Crystal	Symmetry	Case	Functional	Remark	Result	measured
P-3m1 SiTe2(0001) on Fd-3m C(111)	-	-	r2SCAN+rVV10	-	shortest distance across the interface 2.22 angstrom	-
C4HBr2NO2	P21/c	-	r2SCAN+rVV10	-	EFG tensor eigenvalue V_zz for H 3.00 ×10²¹ V/m²; asymmetry parameter η of the H EFG tensor 0.16; H quadrupolar coupling magnitude 0.208 MHz; max. NQR freq. (H) 0.164 MHz; EFG tensor eigenvalue V_zz for N -6.75 ×10²¹ V/m²; asymmetry parameter η of the N EFG tensor 0.22	-
SrBi2O6	#162	Ru atom occupying a Bi lattice site (Ru_Bi), sublattice concentration 1/6	r²SCAN	-	calculated widest gap in the density of states around E_F 1.018 eV; calculated energy of the lowest unoccupied state relative to the highest occupied state 1.018 eV	undoped SrBi2O6 (P-31m): optical gap = 2.0 eV (diffuse reflectance)
NiAs-type PtSn	P63/mmc	at 600 K	r²SCAN	metallic, and in good metals electrons carry most of the heat; by r2SCAN, their part is 96 W/(m K) at 300 K; the lattice part leaves out scattering by electrons, so may be too high	κ_L along a 1.9 W/(m·K); lattice contribution to the b-axis thermal conductivity 1.9 W/(m·K); lattice part of the thermal conductivity along c 2.2 W/(m·K)	-
Hf4N3	#217	-	r²SCAN	-	volume 13.2 A^3/atom	-
CaZrSi2O7	#5	-	GGA-PBEsol	-	theoretical density 3.65 g cm⁻³; formation energy ΔE_cp relative to the most competing phases 12 meV atom⁻¹	density = 3.62 g/cm³ (gittinsite, calculated from X-ray cell)
Y3MnTe	#11	-	r2SCAN+rVV10	-	bulk modulus 57 GPa	-
Al3CoNi	#156	in the unit cell of Al3NiPt	r²SCAN	-	single-crystal elastic constant C33 211.7 GPa; single-crystal elastic constant C44 75.20 GPa; Voigt-Reuss-Hill Poisson ratio ν_VRH 0.193; polycrystalline longitudinal sound velocity 6.611 km s⁻¹; S-wave velocity of the polycrystalline material 4.078 km s⁻¹; θ_D from the mean sound velocity 545.7 K	-
Sc3Co2In	#123	-	r²SCAN	-	single-crystal elastic constant C11 166 GPa; single-crystal elastic constant C12 41.9 GPa; single-crystal elastic constant C13 63.2 GPa; single-crystal elastic constant C33 137 GPa; single-crystal elastic constant C44 69.5 GPa; single-crystal elastic constant C66 65.9 GPa	-
FeCoF6	R-3	-	PBEsol+DMFT	-	largest local d moment surviving at long times in the paramagnet 4.782 μ_B; largest equal-time local magnetic moment of any d shell 4.803 μ_B	-
AcAg2F6	#12	-	r²SCAN	-	Ag 4d orbital occupancy per atom 9.6; E_F-referenced center of mass of the occupied Ag 4d partial DOS -2.25 eV; Ac 6d orbital occupancy per atom 0.8; E_F-referenced center of mass of the occupied Ac 6d partial DOS -4.30 eV; Ac 5f orbital occupancy per atom 0.3; E_F-referenced center of mass of the occupied Ac 5f partial DOS -3.94 eV	-
WMn4Ni8Cd8	#83	-	r²SCAN	the magnetic order is undecided	largest atom-resolved magnetic moment 3.37 μ_B; saturation magnetic polarisation J_s 0.53 T; modulus of the electron spin polarization P(E_F) 12 %; ferromagnetic stabilization energy relative to the lowest competing magnetic order 3 meV per magnetic atom	-
gahnite (zinc aluminate)	-	-	r²SCAN	-	mean linear expansion coefficient α at 1000 K 8.4 ppm/°C; mean linear expansion coefficient α at 1300 K 8.5 ppm/°C	-
BaMgIn3	I4mm	-	MS-B86bl	-	density of electronic states g(E) within roughly 0.2 eV on either side of the Fermi level 0.391 states/eV per atom	-
MgCoCr4O8	I-4m2	-	r2SCAN+U	-	rms vibrational amplitude of magnesium along a single axis at T = 298 K 0.069 angstrom; rms vibrational amplitude of cobalt along a single axis at T = 298 K 0.067 angstrom; rms vibrational amplitude of chromium along a single axis at T = 298 K 0.057 angstrom; rms vibrational amplitude of oxygen along a single axis at T = 298 K 0.067 angstrom	-
LuCuZrS4	#74	-	r²SCAN	-	average atomic basin volume of lutetium from Bader analysis 13.4 Å^3; average atomic basin volume of copper from Bader analysis 14.6 Å^3; average atomic basin volume of zirconium from Bader analysis 12.6 Å^3; average atomic basin volume of sulfur from Bader analysis 26.8 Å^3	-
HgV2Cl4	#12	-	r2SCAN+U+rVV10 shifted to the HSE06 gap	-	refractive index at 589 nm nearly normal to the bc plane 1.88; n(589 nm) at 7° from c 1.90; refractive index n_b at 589 nm 2.09	-
bridgmanite (MgSiO3)	Pnma	at 300 K	r²SCAN	-	100 × F_cubic/F_harmonic at classical thermal displacements 10; 4ph percentage of the scattering rate of heat-carrying modes 8; tunnelling contribution as a percentage of thermal conductivity 5	-
Ba3SrPa2O9	#5	-	r2SCAN shifted to the HSE06 gap	-	static refractive index n(0) 1.92; electronic contribution to the dielectric constant 3.69; n(589 nm) 1.95; double refraction at long wavelengths 0.020; birefringence at a wavelength of 589 nm 0.021; ν_d 42	-
MgAu2F8	P21/c	-	r²SCAN	-	B/G 1.43; P-wave velocity V_P 2.73 km s⁻¹; shear wave velocity 1.64 km s⁻¹; average sound speed v_avg 1.81 km s⁻¹; T_D 224 K; amorphous limit of the lattice thermal conductivity 0.58 W/(m·K)	-
Ti2MoSn	#40	-	WC	-	density of electronic states g(E) within roughly 0.2 eV on either side of the Fermi level 1.373 states/eV per atom	-
CuGa2AsS2	#119	-	AMSET (on r2SCAN's bands)	-	electron mobility (μ_e) of the cell's absorber 1156.4 cm2/V·s; μ_p in the cell 93.4 cm2/V·s	-
Ca3ScMg4	#123	-	r²SCAN	-	real part ε_1 of the complex permittivity for 633 nm light -5.5; dielectric loss factor ε″ at 633 nm wavelength 9.3	-
BaNd2PtO5	#127	for T = 600 K	r²SCAN	-	phonon frequency at 50% of cumulative κ_lat (grain size 100 nm) 75 1/cm; phonon frequency at 90% of cumulative κ_lat (grain size 100 nm) 406 1/cm	-